First-principles data

Within DFT-r2SCAN, copper mercury aluminum sulfide (Cu2HgAlS4) [I-42m] is found to have a volume of the conventional unit cell (16 atoms) of 316.5 Å³ and a volume per atom of 19.78 Å³.